DFT results

G0W0@r2SCAN (with r2SCAN's spin-orbit coupling added) gives Pb2YSbO6 in #15 a smallest direct bandgap in single-shot GW (G₀W₀) with spin–orbit effects of 4.08 eV and a theoretical G₀W₀+SOC gap difference E_g(direct) − E_g(fundamental) of 0.00 eV.

G0W0@r2SCAN (with r2SCAN's spin-orbit coupling added) gives Ba3AlO4F in #140 a smallest direct bandgap in single-shot GW (G₀W₀) with spin–orbit effects of 6.34 eV and a theoretical G₀W₀+SOC gap difference E_g(direct) − E_g(fundamental) of 0.00 eV.

G0W0@r2SCAN (with r2SCAN's spin-orbit coupling added) gives Ga2GeTe in I-42d a smallest direct bandgap in single-shot GW (G₀W₀) with spin–orbit effects of 1.01 eV and a theoretical G₀W₀+SOC gap difference E_g(direct) − E_g(fundamental) of 0.00 eV.